Calculated properties

r2SCAN run on CmHTe [P-6m2, #187] finished: net magnetisation = 0.00 μB per formula unit
r2SCAN run on RaCm₂F₈ [C2/m, #12] finished: net magnetisation = 0.00 μB per formula unit